formula & symmetry & theory & first-step aluminum uptake by weight of starting material [%] \\
\hline
Y5Pu3Se8 & R-3m & r2SCAN & 1.2 \\